Calculated properties

At the r2SCAN level, ZrIr₇ intermetallic (Fm3̄m) shows a volume of the unit cell of 475.9 Å³ and a number of formula units Z of 4.
According to LDA, Ba₂SbAsO₆ (Fm3̄m) has a volume of the unit cell of 541.7 Å³ and a number of formula units Z of 4.